First-principles data

We ran DFT-r2SCAN on Ta2ZnB [P63/mmc] and found that its unit cell volume is 119.7 Å³ and its number of atoms in the cell is 8. When CsCl-type AgSc is calculated with B3LYP, the unit cell volume (Z = 1) is 41.52 Å³ and the volume per atom is 20.76 Å³. When tetragonal Pb<sub>2</sub>BrClF<sub>2</sub> [P4/nmm] is calculated with r²SCAN+rVV10, the unit cell volume (12 atoms) is 251.9 Å³ and the volume per atom is 20.99 Å³. When monoclinic Ba<sub>2</sub>C<sub>2</sub>Br [C2/c] is calculated with DFT-r2SCAN, the unit cell volume (Z = 4) is 561.2 Å³ and the volume per atom is 28.06 Å³.